Calculated properties

Calculations on Y2Sb (P4/nmm) with PET-MAD-S 1.6 (machine-learned potential) yield a formation energy of -1.0 eV per atom.
With r2SCAN, we obtain for Sr2Cu4Ga3Al (P-4m2) an electrons per atom (filled shells, Al 3p) of 2.5 and a band centre from the Fermi level (filled shells, Al 3p) of -2.62 eV.
With r2SCAN, we obtain for CaAu2Zn2Ga (P-3m1) an elastic constant (C11) of 140 GPa, an elastic constant (C12) of 90.2 GPa, an elastic constant (C13) of 47.5 GPa, an elastic constant (C33) of 66.3 GPa, an elastic constant (C44) of 12.3 GPa and an elastic constant (C14) of 2.1 GPa.
With r2SCAN + spin-orbit coupling, we obtain for kesterite-type copper zinc tin sulfide (remark: The undoped crystal's own electrons and holes change the coefficient by 10 μV/K or more up to 10¹⁸ per cm³ at 600 K and up to 10¹⁹ at 900 K, and the second set's often at heavier doping and lower temperature too. Those values, of which some even have their sign reversed, hang on the gap, and on giving electrons and holes the same relaxation time. r2SCAN usually makes a gap too narrow. HSE06 gives these bands a gap of 1.32 eV) a undoped carriers of each sign (300 K) of 6.6e+14 per cm³, a undoped carriers of each sign (600 K) of 2.5e+17 per cm³ and a undoped carriers of each sign (900 K) of 2.7e+18 per cm³.
Calculations on a (11-28) slab of ScWC2 (P6_3/mmc) with r2SCAN yield a surface energy of 2.2 J/m².
Calculations on AgCu2PS4 (I-42m) with r2SCAN + spin-orbit coupling yield a undoped carriers of each sign (900 K) of 9.2e+15 per cm³.
Calculations on CaIn2As2 (R-3m) with HSE06 + spin-orbit coupling yield a undoped conductivity over relaxation time (a, 300 K) of 8e-05 ×10¹⁸ per Ω m s, a undoped conductivity over relaxation time (a, 600 K) of 0.017 ×10¹⁸ per Ω m s, a undoped conductivity over relaxation time (a, 900 K) of 0.14 ×10¹⁸ per Ω m s, a undoped conductivity over relaxation time (c, 600 K) of 0.050 ×10¹⁸ per Ω m s and a undoped conductivity over relaxation time (c, 900 K) of 0.40 ×10¹⁸ per Ω m s.
With r2SCAN, we obtain for ScMg2Ni9 (R-3m) a volume of 13 Å³ per atom.
Calculations on Sr6Mn3FeO14 (Amm2) with r2SCAN+U yield a states at the Fermi level of 0.051 per eV per atom.
With r2SCAN+rVV10 with HSE06 band edges, we obtain for tetragonal CuAlS2 (101) with a HfO2 (011) [Pbca] overlayer a valence offset (film less substrate) of -3.44 eV and a conduction offset (film less substrate) of -0.56 eV.
Calculations on NiCu3 (P4/mmm) with r2SCAN yield an electrons per atom (filled shells, Ni 3d) of 9.0, a band centre from the Fermi level (filled shells, Ni 3d) of -1.47 eV, an electrons per atom (filled shells, Cu 3d) of 9.8 and a band centre from the Fermi level (filled shells, Cu 3d) of -2.99 eV.
With r2SCAN, we obtain for AgPd3S4 (P42/m) a permittivity at 633 nm (ε1) of 11 and a permittivity at 633 nm (ε2) of 13.
Calculations on Ag2BiSbTe4 (P2/m) with r2SCAN+rVV10 yield a volume of 28 Å³ per atom.
Calculations on MgV4O4(PO4)4 (P-1) with r2SCAN+U yield a hole mass (at 33° from the normal to the bc plane) of 8.0 m_e.
With r2SCAN+rVV10 with HSE06 band edges, we obtain for the 2D heterostructure WSeTe/MoTe2 an electron barrier from the lower sheet into the upper of 0.497 eV.
Calculations on Sc3ZrIr4 (R-3m) with r2SCAN yield a field gradient Vzz (Zr) of -0.15 ×10²¹ V/m², a field gradient's asymmetry (Zr) of 0.00, a quadrupole coupling size (Zr) of 0.626 MHz and a highest NQR line (Zr) of 0.188 MHz.
Calculations on CsLuZnTe2Se (Cmcm) with r2SCAN+rVV10 yield a formation energy of -1.4 eV per atom.
Calculations on a chemically disordered alloy of Sn0.758Zr0.242Se2 (P-3m1) with HSE06 yield a calculated band gap of 1.0 eV.
With BEEF-vdW, we obtain for BaOsO3 (Pm-3m) (at 4 GPa) a lowest optical phonon at the zone centre (negative if imaginary) of 124.2 cm⁻¹.
With evGW@r2SCAN, we obtain for La4Y3AlO12 (P-1) a calculated band gap of 8.0 eV.
With r2SCAN, we obtain for Ca3Ni2Pd6Pt (R-3m) a states at Fermi level with spin-orbit coupling of 0.53 per eV per atom.
Calculations on tetragonal CdGeAs2 (110) covered by InSe (0001) [P6_3/mmc] with r2SCAN+rVV10 yield a work of separation of 0.213 J/m², a shortest distance across of 3.42 Å and an interface dipole of -0.0102 eV.
Calculations on PrAuIn (P-62m) with r2SCAN yield a unscreened plasma energy of free electrons of 3.08 eV, a least unscreened plasma energy over polarisations of 2.22 eV, a lowest plasmon of 12.24 eV, a sunlight absorbed by an opaque piece of 43 %, a daylight through a 10 nm film of 22 % and a width of hyperbolic range of 0.04 eV.
Calculations on BaAu6Si (R-3m) with r2SCAN yield a resistivity times mean free path along worst axis of 22.5 ×10⁻¹⁶ Ω m².
Calculations on H_i in InSbS3 (Pnma) (in the growth that favours it most) with r2SCAN+rVV10 with HSE06 band edges yield a formation energy with Fermi level at valence band top (charge +1) of -0.39 eV, a formation energy with Fermi level at valence band top (charge 0) of 1.60 eV and a formation energy with Fermi level at valence band top (charge -1) of 3.28 eV.
Calculations on La5Sc4Ag4 (I4/m) with r2SCAN yield a volume of 28 Å³ per atom.
Calculations on BaIn2Bi (P4/mmm) with r2SCAN+rVV10 yield a quadrupole coupling size (In) of 131 MHz, a highest NQR line (In) of 21.3 MHz, a field gradient Vzz (Bi) of 57.9 ×10²¹ V/m², a field gradient's asymmetry (Bi) of 0.00, a quadrupole coupling size (Bi) of 590 MHz and a highest NQR line (Bi) of 98.4 MHz.
With PBEsol, we obtain for orthorhombic yttrium indate (-1.6% biaxial strain in the (010) plane) a lowest optical phonon at the zone centre (negative if imaginary) of 66.17 cm⁻¹, a mean electronic relative permittivity of 4.625 and a long-wavelength refractive index (mean over directions) of 2.151.
Calculations on Ta_Ge in cadmium germanium diphosphide chalcopyrite (1 in 8) with PET-OMat-S (machine-learned potential) yield a substitution energy of 0.3 eV.
Calculations on InGa3P2Sb2 (P3m1) (+1.5% biaxial strain in the (0001) plane) with PET-OMat-S (machine-learned potential) yield a volume of 27 Å³ per atom.
Calculations on BaCu4Sn2 (I4/mcm) with r2SCAN yield a formation energy of -0.2 eV per atom.
With r2SCAN+rVV10, we obtain for Ag2HgICl3 (Cm) an energy above hull of 23 meV/atom, a cohesive energy of 2.40 eV/atom, a density of 6.01 g/cm³ and a formation energy with spin-orbit coupling of -0.606 eV/atom.